First-principles data

tetragonal La₂CoAgIn (P4/mmm, No. 123) by DFT (r2SCAN) => reflectance (450 nm) 49 %, reflectance (550 nm) 46 %, reflectance (633 nm) 55 %, reflectance (650 nm) 56 %
MgSn4 (P21/c) by DFT (r2SCAN) => reflectance (450 nm) 65 %, reflectance (550 nm) 69 %, reflectance (633 nm) 67 %, reflectance (650 nm) 67 %